Formula	Symmetry	Theory	Result
Fe2Co	P-3m1	r2SCAN	interband ε2 at 3 eV 16; interband ε2 at 5 eV 5.5
La2Ni4P3	I-4m2	r2SCAN	interband ε2 at 0.5 eV 16; interband ε2 at 0.75 eV 27; interband ε2 at 1 eV 32; interband ε2 at 1.25 eV 29; interband ε2 at 1.5 eV 20; interband ε2 at 2 eV 17
TiNb2Pd	F-43m	r2SCAN	interband ε2 at 3 eV 19; interband ε2 at 5 eV 14
LaPd7Bi2	I4/mmm	r2SCAN	interband ε2 at 0.5 eV 39; interband ε2 at 0.75 eV 57; interband ε2 at 1 eV 31; interband ε2 at 1.25 eV 26; interband ε2 at 1.5 eV 21; interband ε2 at 2 eV 23
V4CN	P21/c	r2SCAN	interband ε2 at 3 eV 21; interband ε2 at 5 eV 8.5
HfNiP	P-6m2	r2SCAN	interband ε2 at 3 eV 13; interband ε2 at 5 eV 12
FeCuZn	I4mm	r2SCAN	interband ε2 at 3 eV 10; interband ε2 at 5 eV 6.7
Au5Al2Sn2	P-1	r2SCAN	interband ε2 at 0.5 eV 96; interband ε2 at 0.75 eV 70; interband ε2 at 1 eV 53; interband ε2 at 1.25 eV 42; interband ε2 at 1.5 eV 34; interband ε2 at 2 eV 20